Simulation summary

Crystal, Space group, Theory, Result
cubic perovskite SrZrO3, -, GGA-PBEsol, volume of the conventional unit cell 70.44 Å³; number of formula units Z 1
orthorhombic Zr3SnO8, "Immm, orthorhombic", GGA-PBEsol, volume of the conventional unit cell (24 atoms) 302.7 Å³
orthorhombic Ca3PI3, "Pmm2, orthorhombic", PET-MAD-S 1.6+D3(BJ) (machine-learned potential), volume of the conventional unit cell (Z = 1) 272.4 Å³
Na2TlPS4, I-42m, DFT-LDA, volume of the conventional unit cell 369.5 Å³; number of atoms in the cell 16
monoclinic In2Ga2Te5S, "Cm, monoclinic", MACE-MPA-0+D3(BJ) (machine-learned potential), volume of the conventional unit cell 590.5 Å³; number of formula units Z 2
monoclinic YPtSiGe, "Cm, monoclinic", GGA-PBEsol, volume of the conventional unit cell 591.1 Å³; number of formula units Z 8
orthorhombic Cd2Mg2SeTe3, "Pmm2, orthorhombic", GGA-PBEsol, volume of the conventional unit cell 255.7 Å³; number of atoms in the cell 8
NbV3C4, Pmmm, r²SCAN, volume of the conventional unit cell 76.52 Å³; number of atoms in the cell 8; volume per atom 9.566 Å³
hexagonal ScMn3B2, "P6/mmm, hexagonal", r²SCAN, volume of the conventional unit cell 68.46 Å³; number of atoms in the cell 6; volume per atom 11.41 Å³
tavorite LiNi(SO4)F, -, r2SCAN+U, volume of the conventional unit cell (16 atoms) 172.8 Å³
hexagonal LaPtGa, "P-62m, hexagonal", GGA-PBEsol, volume of the conventional unit cell (Z = 3) 188.6 Å³; volume per atom 20.96 Å³
trigonal Pd3Cu2Ag, "P-3m1, trigonal", EAM (force field), volume of the conventional unit cell (Z = 1) 86.84 Å³; volume per atom 14.47 Å³
hexagonal BeTi2O3, "P-62m, hexagonal", r2SCAN+U, volume of the conventional unit cell (6 atoms) 58.56 Å³
infinite-layer BaFeO2, -, r2SCAN+U, volume of the conventional unit cell 63.08 Å³; number of formula units Z 1
monoclinic Ti2NbMo3, "C2/m, monoclinic", r²SCAN, volume of the conventional unit cell (12 atoms) 195.0 Å³; volume per atom 16.25 Å³
TlInSnBr6, P312, r2SCAN+rVV10, volume of the conventional unit cell 319.9 Å³; number of atoms in the cell 9
monoclinic ScBiS2, "C2/c, monoclinic", GGA-PBEsol, volume of the conventional unit cell (16 atoms) 382.4 Å³
CrAu2Pd, P4/mmm, HSE, volume of the conventional unit cell 65.41 Å³; number of atoms in the cell 4
La2MnCoSi6, Amm2, HSE, volume of the conventional unit cell (Z = 2) 336.6 Å³; volume per atom 16.83 Å³
Ba2SrGaO, P4/mmm, r²SCAN, volume of the conventional unit cell 151.7 Å³; number of atoms in the cell 5
hexagonal NaV3C2O2, "P6_3/mmc, hexagonal", r²SCAN, volume of the conventional unit cell (16 atoms) 152.8 Å³
rhombohedral FeCuO3, "R-3, rhombohedral", optPBE-vdW, volume of the conventional unit cell (hexagonal axes) 291.4 Å³; number of atoms in the cell 30
LiNbO3-type MgSnO3, -, rigid-ion Morse (force field), volume of the conventional unit cell (hexagonal axes) 336.8 Å³; number of atoms in the cell 30
Cu3Mo2Cl9, P1, r2SCAN+rVV10, volume of the conventional unit cell 295.5 Å³; number of formula units Z 1
orthorhombic FeOCl, "Pmmn, orthorhombic", r2SCAN+U+rVV10, volume of the conventional unit cell (Z = 2) 98.46 Å³; volume per atom 16.41 Å³
rhombohedral CdZnGe2O6, "R3, rhombohedral", WC, volume of the conventional unit cell (hexagonal axes) 322.4 Å³; number of formula units Z 3
orthorhombic CsMg2Hg2As3, "Pmmm, orthorhombic", SG4, volume of the conventional unit cell (Z = 1) 210.7 Å³
CsSnFBr2, P21/m, r2SCANh+SOC, volume of the conventional unit cell (10 atoms) 318.5 Å³
monoclinic Cd2MgSeTe2, "C2, monoclinic", optB88-vdW, volume of the conventional unit cell (12 atoms) 340.2 Å³; volume per atom 28.35 Å³
orthorhombic LuMn2B6, "Immm, orthorhombic", r²SCAN, volume of the conventional unit cell (Z = 2) 159.9 Å³; volume per atom 8.884 Å³
trigonal Cu2ScAlO4, "P-3m1, trigonal", PW91, volume of the conventional unit cell (Z = 1) 93.15 Å³
trigonal V10Si6C, "P-31m, trigonal", r²SCAN, volume of the conventional unit cell 209.1 Å³; number of formula units Z 1